DFT results

Q: What does r2SCAN with HSE06 band edges give for a Sb-site vacancy in Zr<sub>2</sub>Pt<sub>2</sub>GaSb (I-42d) (under the most favorable growth conditions for the defect) (remark: further charges may be stable)?
A: The formation energy in the 0 charge state with the Fermi level at the valence band maximum is 3.21 eV, the formation energy in the -1 charge state with the Fermi level at the valence band maximum is 4.02 eV, the formation energy in the -2 charge state with the Fermi level at the valence band maximum is 5.04 eV and the formation energy in the -3 charge state with the Fermi level at the valence band maximum is 6.30 eV.

Task: estimate the r2SCAN with HSE06 band edges result for F at the O position in La<sub>3</sub>CuO<sub>2</sub>S<sub>3</sub> (Pnma) (4c position, (x, y, z) = (0.43, 0.25, 0.49), growth chemical potentials minimizing the defect's E<sub>form</sub>) (remark: further charges may be stable).
Answer: formation energy in the +1 charge state with the Fermi level at the valence band maximum -0.70 eV and formation energy in the 0 charge state with the Fermi level at the valence band maximum 1.09 eV

Q: What does r2SCAN with HSE06 band edges give for Ba at the Rb position in RbMoO<sub>3</sub>(IO<sub>3</sub>) (Pna2<sub>1</sub>) (chemical potentials set by the host's decomposition products) (remark: further charges may be stable)?
A: The formation energy in the +1 charge state with the Fermi level at the valence band maximum is -1.22 eV and the formation energy in the 0 charge state with the Fermi level at the valence band maximum is 1.68 eV.

Q: What does r2SCAN with HSE06 band edges give for Ho on Bi's site in BiSnSbO6 (P312) (in the growth that favours it most)?
A: The formation energy in the 0 charge state with the Fermi level at the valence band maximum is 0.14 eV.